crystal & symmetry & functional & highest polar longitudinal optical phonon frequency [cm^-1] \\
\hline
Sn$_2$Nb$_2$O$_7$ & C2/m & r²SCAN & 855 \\
Mg$_2$VO$_4$ & I4$_1$/amd & PBEsol+U & 815 \\
Sr$_2$(Se$_2$O$_5$)(SeO$_3$) & P-1 & r²SCAN & 921 \\